Simulation summary

Formula  Symmetry  Theory  Result
Te2SO7  Pmn21, no. 31  r²SCAN+D3  exfoliation energy per unit area 45.0 meV Å⁻²
AuCuBa3  C2/m, no. 12  r²SCAN+rVV10  exfoliation energy per unit area 39.0 meV Å⁻²; per-atom exfoliation energy 207 meV/atom; monolayer density of states at the Fermi level 0.83 per eV per atom; work function of the layer 2.64 eV; monolayer thickness excluding van der Waals radii 4.17 Å
V3TiTe8  R-3m, no. 166  r²SCAN+rVV10  exfoliation energy per unit area 20.9 meV Å⁻²; per-atom exfoliation energy 81 meV/atom; E_exf (lower-energy stacking) 22.0 meV Å⁻²; monolayer density of states at the Fermi level 0.31 per eV per atom; work function of the layer 5.07 eV
Tl(IO3)(SeO4)  P-1  r²SCAN+rVV10  exfoliation energy per unit area 35.3 meV Å⁻²; exfoliation energy excluding the vdW contribution 22.4 meV Å⁻²
CrPd3Te8  C2/m, no. 12  r²SCAN+rVV10  exfoliation energy per unit area 33.5 meV Å⁻²; per-atom exfoliation energy 157 meV/atom; exfoliation energy without layer relaxation 40.9 meV Å⁻²; monolayer density of states at the Fermi level 0.17 per eV per atom; work function of the layer 5.01 eV
V2Mn23O50  R-3, no. 148  r²SCAN+U+rVV10  exfoliation energy per unit area 8.3 meV Å⁻²
FeMnTe2  P-4m2, no. 115  r²SCAN+rVV10  exfoliation energy per unit area 19.3 meV Å⁻²; per-atom exfoliation energy 82 meV/atom; ionisation energy of the monolayer 5.15 eV